DFT-r2SCAN run on Ba2Zn3Si (Fmmm, No. 69) finished: Ba 5p electron count per atom (filled states) = 6.0, Ba 5p-band center vs. E_F (occupied states) = -13.86 eV, Zn 3d electron count per atom (filled states) = 10, Zn 3d-band center vs. E_F (occupied states) = -7.42 eV, Si 3p electron count per atom (filled states) = 4.3, Si 3p-band center vs. E_F (occupied states) = -1.91 eV